Formula, Symmetry, Case, Method, Remark, Result
ScIr(BO3)2, R-3, temperature: 300, Boltzmann equation in r2SCAN, -, "BTE-calculated mean phonon thermal conductivity κph at room temperature using the r²SCAN functional 22.57 W/(m K); smallest principal value of the lattice thermal conductivity tensor at room temperature from the Boltzmann transport equation with r²SCAN 17.12 W/(m K); max-to-min anisotropy ratio of the phonon thermal conductivity at room temperature from r²SCAN BTE calculations 1.48; mean fractional phonon linewidth at room temperature from r²SCAN Boltzmann transport calculations 0.82 %; relative coherence contribution to the lattice thermal conductivity at room temperature (BTE, r2SCAN) 1.14 %"
beta-SrCN2, R-3m, point defect Li(Sr), DD-RSH-CAM, further charges may be stable, (−1/0) charge transition level above the VBM 1.58 eV; (−1/0) charge transition level below the CBM 4.40 eV
Y3Mg3CuAg2, P-62m, -, r2SCAN, -, average Bader volume per Y atom 18.5 Å³; average Bader volume per Mg atom 9.6 Å³; average Bader volume per Cu atom 41.1 Å³; average Bader volume per Ag atom 39.8 Å³
RbLi2InBr6, R-3, -, HSE06, -, theoretical min. direct gap 4.19 eV; theoretical energy gap including spin-orbit interaction 4.00 eV; theoretical SOC-corrected minimum direct gap 4.00 eV
Sr39LaCu15CdO64, P1, -, r2SCAN+U, -, E_f -2.32 eV/atom
Ca4Au3Pb, P4/mmm, -, PBEsol, -, rigidity modulus 24 GPa; Young's modulus (Y) 62 GPa
BaZnGa2Ge, Imm2, -, r2SCAN, -, "Drude plasma energy ħΩ_p 3.40 eV; rms Fermi velocity ⟨v_F²⟩^(1/2) 6.87 ×10⁵ m/s; ρ0λ product 31.4 ×10⁻¹⁶ Ω m²; min. plasma freq. 2.69 eV; ωp,max 3.97 eV; ρλ product along the best axis 24.0 ×10⁻¹⁶ Ω m²"
KAlS2, C2, -, PBEsol, -, static dielectric constant κ 8.2